DFT results

formula	symmetry	system	theory	directionally averaged lattice thermal conductivity κL at 300 K from the r2SCAN phonon BTE [W/mK]	300 K lattice thermal conductivity (LTC) in the lowest-κ direction from r2SCAN Boltzmann transport calculations [W/mK]	highest-to-lowest directional ratio of lattice thermal conductivity κl at 300 K obtained by solving the BTE with r2SCAN force constants	r2SCAN BTE mode-averaged phonon linewidth normalized by frequency at 300 K [%]	off-diagonal share of the lattice thermal conductivity at 300 K from r2SCAN Boltzmann transport [%]
Bi2SnTe4	R-3m	temperature: 300	Boltzmann equation in r2SCAN+rVV10	1.32	0.59	2.86	2.78	10.63
Sn3SeS2	Pnma	temperature: 300	Boltzmann equation in r2SCAN+rVV10	1.65	1.11	2.27	2.12	10.88